DFT results

compound, space group, method, DOS at the Fermi level [per eV per atom]
monoclinic Ga2SrBa8, No. 12, r²SCAN, 0.71
monoclinic AuAg2SbTe4, No. 10, r2SCAN+rVV10, 0.35
orthorhombic Al5PdRhBa, No. 44, r²SCAN, 0.37
orthorhombic AuCu3La4, No. 25, r²SCAN, 0.74
rhombohedral Y2AsS, No. 166, r²SCAN, 0.30
orthorhombic Tc4CeP2, No. 65, r²SCAN, 0.78
cubic Na2CsSi17, No. 227, r²SCAN, 0.26
hexagonal Ta4FeS8, No. 194, r²SCAN, 0.37
monoclinic InRhBa4, No. 15, r²SCAN, 0.50
tetragonal SnGaZn2Rh4, No. 123, r²SCAN, 0.16
orthorhombic ZrNi2Ge, No. 63, r²SCAN, 0.62
Hf2Ti2Nb3, R-3m, r²SCAN, 1.25
orthorhombic CrMoP, No. 62, r²SCAN, 0.68
rhombohedral AuPd2Ni, No. 166, r²SCAN, 0.51
hexagonal ZrLa3P5, No. 193, r²SCAN, 0.24
orthorhombic BiIn5Ca2, No. 55, r²SCAN, 0.43
YNiAu, C2/m, r²SCAN, 0.68
orthorhombic In3Mg2Ca3, No. 71, r²SCAN, 0.35
monoclinic Ag2MgSc8, No. 12, r²SCAN, 1.10
rhombohedral Ga4Ni2CoY, No. 166, r²SCAN, 0.42
tetragonal SnCrRb2Br6, No. 139, r2SCAN+U+rVV10, 0.14
orthorhombic GaNiPr, No. 62, r²SCAN, 0.64
monoclinic Sn4AgCu, No. 15, r²SCAN, 0.39
YAu, Cmcm, r²SCAN, 0.71
tetragonal ordered Sr0.5Ca2.5Cd2, No. 123, r²SCAN, 0.74
monoclinic Zn2Pt8V, No. 12, r²SCAN, 0.84
Co4PdGa5, P4/mmm, r²SCAN, 0.34
orthorhombic WNbTa, No. 63, r²SCAN, 0.95
MgPt6Al8, R-3, r²SCAN, 0.21
tetragonal BiIn3Au4Ba2, No. 115, r²SCAN, 0.61
LaRhGa4Ge2, P4/mmm, r²SCAN, 0.29
YScAgAu, F-43m, r²SCAN, 0.62